First-principles data

baddeleyite-type hafnium oxide, S–Y defect pair (S_O–Y_Hf)
functional: DFT-HSE06
remark: S_O–Y_Hf(+7) may not be converged; S_O(+8) may not be converged; the host may rearrange around Y_Hf(+1); a level of S_O–Y_Hf may be missing
binding energy (positive if they attract) (Fermi level at the host's own trapped hole's level): 1.26 eV